BaAg2GeTeSe3 in No. 1 by r2SCAN+rVV10 -> stiffness matrix element C44 16.1 GPa, stiffness matrix element C55 14.0 GPa, stiffness matrix element C66 16.7 GPa, stiffness matrix element C14 -4.0 GPa, stiffness matrix element C15 7.2 GPa, stiffness matrix element C16 -6.5 GPa
Ba2S3 in No. 109 by r2SCAN+rVV10 and r2SCAN -> stiffness matrix element C11 73.1 GPa, stiffness matrix element C12 4.9 GPa, stiffness matrix element C13 31.6 GPa, stiffness matrix element C33 86.6 GPa, stiffness matrix element C44 12.5 GPa, stiffness matrix element C66 15.1 GPa